DFT results

Formula; Space group; Method; Remark; Total-energy difference E − E_Cmmm [meV per atom]
Li7Cu; Pmmm; MS2; doubtful: it includes the strain energy of another functional's geometry; 7.76